Calculated properties

Q: What does r2SCAN give for Ac4N2S3 (C2/m)?
A: The compression modulus is 56 GPa.

Task: estimate the PBEsol result for Al4 Cu3 (R$\bar{3}$m, rhombohedral).
Answer: compression modulus 114 GPa

Task: estimate the SevenNet-l3i5 (machine-learned potential) result for Al2 In1 La1 Pt2 (P$\bar{3}$m1, trigonal).
Answer: compression modulus 100 GPa

Q: What does r2SCAN give for Li1 Si1 (I4$_1$/a, tetragonal)?
A: The compression modulus is 56 GPa.

Q: What does r2SCAN give for H4 Na2 Ni1 (I4/mmm, tetragonal)?
A: The compression modulus is 44 GPa.

Q: What does r2SCAN give for As2 Ba1 Rh3 (C2/m, monoclinic)?
A: The compression modulus is 90 GPa.

Q: What does r2SCAN+U give for F3 Mo1 (R$\bar{3}$c, rhombohedral)?
A: The compression modulus is 26 GPa.

Q: What does r2SCAN give for Ba2Pt6GaP (R-3m)?
A: The compression modulus is 121 GPa.

Task: estimate the r2SCAN result for Ca1 Ga1 Ir1 Sn1 (C2/m, monoclinic).
Answer: compression modulus 76 GPa

Q: What does r2SCAN give for Ce1 Ga1 (Cmcm, orthorhombic)?
A: The compression modulus is 46 GPa.

Q: What does r2SCAN give for Mn3 Pd12 Ta1 (P4/mmm, tetragonal)?
A: The compression modulus is 173 GPa.

Q: What does r2SCAN give for NiRh3Ga2 (P-3m1)?
A: The compression modulus is 218 GPa.